Simulation summary

According to r2SCAN+rVV10, HgSO4·3H2O [Cc] has a hole effective mass mh* at 11° to the [10−1] axis of 3.2 m_e, a hole effective mass along b of 3.4 m_e and a hole effective mass mh* at 5° to the [101] axis of 4.7 m_e.
At the r2SCAN level, BaMgAsF [P4/nmm] shows an effective mass of holes in the a–b plane of 0.53 m_e.
At the r2SCAN+U level, Mn6O11F [Cm] shows a mh at 6° to [001] of 0.66 m_e, a hole effective mass mh* at 6° from the (100) normal of 1.8 m_e and a hole effective mass along b of 3.2 m_e.
According to r2SCAN, Sr2Hf3O8 [C2/m] has a hole effective mass along b of 1.7 m_e, a mh at 7° to [001] of 3.8 m_e and a hole effective mass mh* at 7° from the (100) normal of 8.6 m_e.